First-principles data

formula; symmetry; functional; remark; result
TlMoHCl6; P1; r2SCAN+U+rVV10; -; "unit cell volume 229.3 Å³; number of atoms in the cell 9; volume per atom 25.48 Å³"
Cs2KRbTeSe5; Cm; PET-OMAD-S (machine-learned potential); -; "unit cell volume 679.8 Å³; number of atoms in the cell 20; volume per atom 33.99 Å³"
monoclinic Ge7Si; Cm, monoclinic; r2SCAN meta-GGA; -; unit cell volume (16 atoms) 358.9 Å³
ScCu2; I4/mmm; PET-OMAD-S (machine-learned potential); -; unit cell volume (Z = 2) 87.15 Å³
monoclinic LaAu11Ga; C2/m, monoclinic; r2SCAN meta-GGA; -; "unit cell volume (Z = 2) 496.3 Å³; volume per atom 19.09 Å³"
Cr4Mn; I4/m; r2SCAN meta-GGA; -; unit cell volume (Z = 2) 134.3 Å³
trigonal MoCl6; P-31m, trigonal; rev-vdW-DF2; -; "unit cell volume 170.5 Å³; number of atoms in the cell 7"
cubic Sr2ScNbO6; Fm-3m, cubic; MACE-MPA-0 (machine-learned potential); -; unit cell volume (40 atoms) 550.2 Å³
Ga4SbAs3; P-43m; PET-OMAD-S (machine-learned potential); -; "unit cell volume 192.9 Å³; number of formula units Z 1"
rhombohedral CsIrF6; R-3m, rhombohedral; DFT (PBEsol); -; "unit cell volume (hexagonal axes, 24 atoms) 439.1 Å³; volume per atom 18.30 Å³"
rhombohedral Li3SbSSe3; R3m, rhombohedral; SevenNet-0 (machine-learned potential); -; "unit cell volume (hexagonal axes) 767.0 Å³; number of formula units Z 3"
tetragonal hafnium titanate (HfTiO4); I-4m2, tetragonal; MACE-MPA-0+D3(BJ) (machine-learned potential); -; unit cell volume (12 atoms) 153.7 Å³
cubic sodium cyanate (NaOCN); P213, cubic; DFT (PBE); -; "unit cell volume 296.8 Å³; number of atoms in the cell 16"
cubic Al3GaP4; P-43m, cubic; MS2; -; "unit cell volume 164.5 Å³; number of formula units Z 1"
orthorhombic plutonium (Pu); Fddd, orthorhombic; SevenNet-l3i5 (machine-learned potential); -; "unit cell volume 140.7 Å³; number of atoms in the cell 8"
tetragonal Pd2SiSe4; I41/amd, tetragonal; r2SCAN+rVV10; -; unit cell volume (Z = 4) 585.2 Å³
trigonal InGa3Te2Se2; P3m1, trigonal; PET-OMat-S+D3(BJ) (machine-learned potential); -; "unit cell volume 227.1 Å³; number of atoms in the cell 8"
γ-silver(I) tungstate; Fd-3m, cubic; SCAN; -; "unit cell volume (56 atoms) 809.2 Å³; volume per atom 14.45 Å³"
hexagonal Ga2AlSb3; P63mc, hexagonal; DFT (PBE); -; unit cell volume (12 atoms) 360.9 Å³
cubic TaNbMo2; Fm-3m, cubic; DFT-LDA; -; "unit cell volume 254.6 Å³; number of formula units Z 4"
tetragonal Ruddlesden–Popper Ca3Mn2O7; -; r2SCAN meta-GGA; not the ground state; "unit cell volume 265.2 Å³; number of atoms in the cell 24"
tetragonal Fe2SnSi3; I4mm, tetragonal; PET-OMat-S (machine-learned potential); -; unit cell volume (12 atoms) 170.4 Å³
orthorhombic W3Nb2; Fmmm, orthorhombic; DFT (PBE); -; unit cell volume (Z = 4) 336.3 Å³
monoclinic Pb6OTe5; C2/m, monoclinic; GFN1-xTB (tight binding); -; "unit cell volume 643.9 Å³; number of atoms in the cell 24"